Within r2SCAN, Hf6RuAl2 (space group P-62m) is found to have an energy above hull of 43 meV/atom, a cohesive energy of 6.12 eV/atom, a states at Fermi level of 0.92 per eV per atom, an unenhanced Sommerfeld coefficient of 19.53 mJ/(mol K²), a density of 11.39 g/cm³ and a formation energy with spin-orbit coupling of -0.385 eV/atom.
Within r2SCAN, Ta4Rh5Ir4 (space group I4/m) is found to have an energy above hull of 93 meV/atom, a cohesive energy of 7.32 eV/atom, a states at Fermi level of 0.65 per eV per atom, an unenhanced Sommerfeld coefficient of 20.0 mJ/(mol K²), a density of 17.04 g/cm³ and a formation energy with spin-orbit coupling of -0.597 eV/atom.
Within r2SCAN, La2Ru2Al (space group Cmce) is found to have an energy above hull of 30 meV/atom, a cohesive energy of 5.26 eV/atom, a states at Fermi level of 0.58 per eV per atom, an unenhanced Sommerfeld coefficient of 6.80 mJ/(mol K²) and a density of 7.60 g/cm³.
Y10Ge3Bi3 (space group P-62m) was studied in r2SCAN, where its energy above hull equals 51 meV/atom, its cohesive energy equals 4.59 eV/atom, its states at Fermi level equals 0.66 per eV per atom, its unenhanced Sommerfeld coefficient equals 24.8 mJ/(mol K²), its density equals 6.63 g/cm³ and its formation energy with spin-orbit coupling equals -0.848 eV/atom.
Within r2SCAN, CuAu12Zn7 (space group R-3) is found to have an energy above hull of 51 meV/atom, a cohesive energy of 2.90 eV/atom, a states at Fermi level of 0.25 per eV per atom, an unenhanced Sommerfeld coefficient of 11.8 mJ/(mol K²), a density of 14.32 g/cm³ and a formation energy with spin-orbit coupling of -0.142 eV/atom.
Sc3MgN (space group Pm) was studied in r2SCAN, where its energy above hull equals 74 meV/atom, its cohesive energy equals 4.54 eV/atom, its states at Fermi level equals 0.65 per eV per atom, its unenhanced Sommerfeld coefficient equals 7.60 mJ/(mol K²) and its density equals 3.01 g/cm³.
TaFeNiRu (space group Pmmm) was studied in r2SCAN, where its energy above hull equals 81 meV/atom, its cohesive energy equals 6.10 eV/atom, its states at Fermi level equals 0.47 per eV per atom, its unenhanced Sommerfeld coefficient equals 4.48 mJ/(mol K²), its density equals 12.36 g/cm³ and its formation energy with spin-orbit coupling equals -0.214 eV/atom.
Within r²SCAN+rVV10, BaLaS2 (space group R-3m) is found to have an energy above hull of 27 meV/atom, a cohesive energy of 5.58 eV/atom, a states at Fermi level of 0.41 per eV per atom, an unenhanced Sommerfeld coefficient of 3.84 mJ/(mol K²) and a density of 4.99 g/cm³.
Within r2SCAN, YTiIr (space group P4/nmm) is found to have an energy above hull of 34 meV/atom, a cohesive energy of 6.09 eV/atom, a states at Fermi level of 1.31 per eV per atom, an unenhanced Sommerfeld coefficient of 9.27 mJ/(mol K²), a density of 8.70 g/cm³ and a formation energy with spin-orbit coupling of -0.787 eV/atom.
Within r2SCAN, Nb4Rh5In (space group P4/mmm) is found to have an energy above hull of 23 meV/atom, a cohesive energy of 5.99 eV/atom, a states at Fermi level of 0.71 per eV per atom, an unenhanced Sommerfeld coefficient of 16.8 mJ/(mol K²) and a density of 10.51 g/cm³.
Co2NiPt9 (space group P4/mmm) was studied in r2SCAN, where its energy above hull equals 3 meV/atom, its cohesive energy equals 5.56 eV/atom, its states at Fermi level equals 1.03 per eV per atom, its unenhanced Sommerfeld coefficient equals 29.2 mJ/(mol K²), its density equals 18.55 g/cm³ and its formation energy with spin-orbit coupling equals -0.108 eV/atom.
Within r2SCAN, Ba4Sr5Ca3 (space group P-1) is found to have an energy above hull of 0.0 meV/atom, a cohesive energy of 1.96 eV/atom, a states at Fermi level of 0.45 per eV per atom, an unenhanced Sommerfeld coefficient of 12.8 mJ/(mol K²) and a density of 2.73 g/cm³.
Ni2CuZn (space group Cm) was studied in r2SCAN, where its energy above hull equals 53 meV/atom, its cohesive energy equals 3.74 eV/atom, its states at Fermi level equals 0.62 per eV per atom, its unenhanced Sommerfeld coefficient equals 5.88 mJ/(mol K²) and its density equals 9.11 g/cm³.
Ba2Au3InGa4 (space group P-4m2) was studied in r2SCAN, where its energy above hull equals 16 meV/atom, its cohesive energy equals 3.41 eV/atom, its states at Fermi level equals 0.47 per eV per atom, its unenhanced Sommerfeld coefficient equals 11.1 mJ/(mol K²), its density equals 8.95 g/cm³ and its formation energy with spin-orbit coupling equals -0.615 eV/atom.
Within r2SCAN, CrMnB (space group C2/m) is found to have an energy above hull of 63 meV/atom, a cohesive energy of 4.55 eV/atom, a states at Fermi level of 0.49 per eV per atom, an unenhanced Sommerfeld coefficient of 3.45 mJ/(mol K²) and a density of 6.88 g/cm³.
SnSbSe2 (space group P21/m) was studied in r²SCAN+rVV10, where its energy above hull equals 90 meV/atom, its cohesive energy equals 3.19 eV/atom, its states at Fermi level equals 0.18 per eV per atom, its unenhanced Sommerfeld coefficient equals 1.72 mJ/(mol K²), its density equals 5.88 g/cm³ and its formation energy with spin-orbit coupling equals -0.264 eV/atom.
Within r2SCAN, Sr28In11 (space group Imm2) is found to have an energy above hull of 0.0 meV/atom, a cohesive energy of 2.35 eV/atom, a states at Fermi level of 0.23 per eV per atom, an unenhanced Sommerfeld coefficient of 21.5 mJ/(mol K²) and a density of 3.83 g/cm³.
Within r2SCAN, Au3AlBi (space group P-1) is found to have an energy above hull of 100 meV/atom, a cohesive energy of 3.33 eV/atom, a states at Fermi level of 0.29 per eV per atom, an unenhanced Sommerfeld coefficient of 3.45 mJ/(mol K²), a density of 13.05 g/cm³ and a formation energy with spin-orbit coupling of -0.097 eV/atom.
LiCe2O2S2 (space group C2/m) was studied in r2SCAN, where its energy above hull equals 33 meV/atom, its cohesive energy equals 5.81 eV/atom, its states at Fermi level equals 0.85 per eV per atom, its unenhanced Sommerfeld coefficient equals 13.93 mJ/(mol K²) and its density equals 5.30 g/cm³.
Within r2SCAN, Ta3Co3N (space group Fd-3m) is found to have an energy above hull of 39 meV/atom, a cohesive energy of 6.61 eV/atom, a states at Fermi level of 0.76 per eV per atom, an unenhanced Sommerfeld coefficient of 12.60 mJ/(mol K²), a density of 13.69 g/cm³ and a formation energy with spin-orbit coupling of -0.492 eV/atom.
Cd2PtPuO6 (space group C2/m) was studied in r²SCAN+U, where its energy above hull equals 186 meV/atom, its states at Fermi level equals 0.23 per eV per atom, its unenhanced Sommerfeld coefficient equals 5.5 mJ/(mol K²), its density equals 8.76 g/cm³ and its states at Fermi level with spin-orbit coupling equals 0.31 per eV per atom.
Ti5Cu2Ga5 (space group C2/m) was studied in r2SCAN, where its energy above hull equals 46 meV/atom, its cohesive energy equals 4.19 eV/atom, its states at Fermi level equals 0.52 per eV per atom, its unenhanced Sommerfeld coefficient equals 14.8 mJ/(mol K²) and its density equals 6.51 g/cm³.
La3Rh8Au (space group R-3m) was studied in r2SCAN, where its energy above hull equals 0.0 meV/atom, its cohesive energy equals 5.48 eV/atom, its states at Fermi level equals 0.69 per eV per atom, its unenhanced Sommerfeld coefficient equals 19.7 mJ/(mol K²), its density equals 10.77 g/cm³ and its formation energy with spin-orbit coupling equals -0.589 eV/atom.
Within r2SCAN, Nd5Fe2B6 (space group R-3m) is found to have an energy above hull of 32 meV/atom, a states at Fermi level of 0.41 per eV per atom, an unenhanced Sommerfeld coefficient of 12.5 mJ/(mol K²), a density of 6.96 g/cm³ and a net moment without 4f moments of 0.00 μB per formula unit.